Calculated properties

Q: What does GLLB-SC give for B2BaSe6 (Cmce)?
A: The calculated excess of the least direct gap over the band gap in GLLB-SC is 0.02 eV.